DFT results

Mn₃(SeO₃)₄ (P-1)
functional: r²SCAN+U+rVV10
hole mass mh along the layers: 7.4 m0
hole density-of-states effective mass: 4.5 m0
effective density of states in the valence band at 300 K: 2.4e+20 cm⁻³
energy offset ΔE to the next same-spin valence band: 0.11 eV
absolute energy difference between the majority- and minority-spin VBMs: 1.18 eV

V3BrCl7 (Cm)
functional: r²SCAN+U+rVV10
hole mass mh along the layers: 8.1 m0
hole density-of-states effective mass: 8.9 m0
effective density of states in the valence band at 300 K: 6.7e+20 cm⁻³
energy offset ΔE to the next same-spin valence band: 0.33 eV
absolute energy difference between the majority- and minority-spin VBMs: 1.99 eV